With DFT-r2SCAN, we obtain for PdRuF5 [No. 2] a number of 4d electrons per palladium atom in filled states of 8.5, a DOS-weighted average of E − EF over occupied Pd 4d states of -2.01 eV, a number of 4d electrons per ruthenium atom in filled states of 5.8, a DOS-weighted average of E − EF over occupied Ru 4d states of -3.06 eV, a number of 2p electrons per fluorine atom in filled states of 5.6 and a DOS-weighted average of E − EF over occupied F 2p states of -5.59 eV. Calculations on Mn2Ni3P [No. 166] with DFT-r2SCAN yield a G-modulus of 102 GPa, an elastic modulus (E) of 256 GPa, a negative ratio of transverse to axial strain of 0.25, a volumetric mass density of 7.47 g/cm^3, a bulk modulus of 168 GPa and a universal anisotropy index A^U of 0.11.